Calculated properties

According to DFT (r2SCAN), KCrP2O5S2 [C2] has a cell volume of 409.4 Å³ and a number of atoms in the cell of 22. At the MACE-MPA-0 (machine-learned potential) level, HgP2 [P63/mmc] (remark: doubtful: it relaxed to a cell whose proportions differ from the given one's by over 8%) shows a cell volume of 150.7 Å³, a number of formula units Z of 2 and a volume per atom of 25.12 Å³. At the PET-OMAD-S (machine-learned potential) level, zirconium nitride [Immm] shows a cell volume of 47.11 Å³ and a number of formula units Z of 2. At the HSE06+D3(BJ) level, P2O [Pnma] shows a cell volume (12 atoms) of 167.1 Å³.